Calculated properties

We ran r²SCAN+U on CeGaSn2Cl8 in P-1 and found that its total spin moment is 1.00 μB per formula unit. We ran LDA on Cr2SbTe in P-6m2, No. 187 (remark: another spin order may be lower) and found that its total spin moment is 6.51 μB per formula unit. We ran HSEsol on Au6TeS2 in P42/nnm, No. 134 and found that its total spin moment is 0.00 μB per formula unit. We ran r²SCAN on Ga8Cu3Ni2 in Cmmm, No. 65 and found that its total spin moment is 0.00 μB per formula unit. We ran r²SCAN+U on Pr4CoIr3O14 in R-3m (remark: 4f moments left out) and found that its total spin moment is 2.00 μB per formula unit. We ran r²SCAN+rVV10 on HfSeS in F-43m, No. 216 and found that its total spin moment is 0.00 μB per formula unit. When Co3FeB4 in Pmm2, No. 25 is calculated with GGA-PBEsol, the total spin moment is 0.54 μB per formula unit. When smirnite (Bi2O5Te) is calculated with r²SCAN+rVV10, the total spin moment is 0.00 μB per formula unit. We ran HISS on Mn3Ta2Si in P63/mmc, No. 194 (remark: other calculations of this phase find no net moment) and found that its total spin moment is 6.21 μB per formula unit. When Zn3Pt2Lu in P6/mmm, No. 191 is calculated with r²SCAN, the total spin moment is 0.00 μB per formula unit. We ran r²SCAN+rVV10 on Li5TeI3 in P-3m1, No. 164 and found that its total spin moment is 0.00 μB per formula unit. When Sr4Ag6MgHg(AsO4)6 in P-1 is calculated with r²SCANh, the total spin moment is 0.00 μB per formula unit. We ran PBEsol+SOC on Fe6PtPd in Fm-3m (remark: another spin order may be lower) and found that its total spin moment is 16.4 μB per formula unit. When NbLiB4 in Pmmm, No. 47 is calculated with r²SCAN, the total spin moment is 0.00 μB per formula unit. When NiNa2Ge2O6 in Fdd2, No. 43 is calculated with PBE+U (remark: another spin order may be lower), the total spin moment is 2.00 μB per formula unit. When KLiCdO2 in C2/m is calculated with r²SCAN, the total spin moment is 0.00 μB per formula unit. When MnS2 in Pa-3, No. 205 is calculated with GGA-PBE (remark: other calculations of this phase find no net moment), the total spin moment is 1.00 μB per formula unit. When Be4ReV in F-43m, No. 216 is calculated with r²SCAN, the total spin moment is 0.00 μB per formula unit. We ran HSE06 on BiRbOSe in P4/nmm, No. 129 and found that its total spin moment is 0.00 μB per formula unit. We ran r²SCAN on MoNb2O6 in P21/c, No. 14 and found that its total spin moment is 0.00 μB per formula unit. When RhNi14Cr in Amm2, No. 38 is calculated with r²SCAN, the total spin moment is 13.03 μB per formula unit. We ran r²SCAN on Fe2GeN3 in C2221, No. 20 and found that its total spin moment is 0.00 μB per formula unit. We ran GGA-PBEsol on PtMn4TaC2 in Immm, No. 71 (remark: another spin order may be lower) and found that its total spin moment is 1.08 μB per formula unit. We ran r²SCAN on Fe9Ge in C2/m, No. 12 and found that its total spin moment is 22.36 μB per formula unit.